DFT results

At the TM level, Ag1 Cl6 Fr1 Ga1 K1 [F-43m, #216] shows a unit-cell volume of 1042 Å³ and a number of formula units Z of 4.

According to DFT (r2SCAN), Au1 H1 K2 O1 [P2_1/m, #11] has a unit cell volume (Z = 2) of 231.4 Å³.

At the SCAN level, Co2 Ni1 Ti1 [P4/mmm, #123] (remark: doubtful: it relaxed to a cell whose proportions differ from the given one's by over 8%) shows a conventional cell volume of 46.07 Å³, a number of formula units Z of 1 and a volume per atom of 11.52 Å³.

According to r²SCAN+rVV10, Ir1 Li2 Si3 [P6_3/mmc, #194] has a unit cell volume of 168.4 Å³ and a number of formula units Z of 2.